Calculated properties

Q: What does r2SCAN meta-GGA give for Al₄S₇Sn (Pc, monoclinic)?
A: The bulk modulus is 35 GPa.

Task: estimate the r2SCAN+rVV10 result for Ge₂Se₃ (R-3m, rhombohedral).
Answer: reflectance (450 nm) 41 %, reflectance (550 nm) 40 %, reflectance (633 nm) 37 % and reflectance (650 nm) 36 %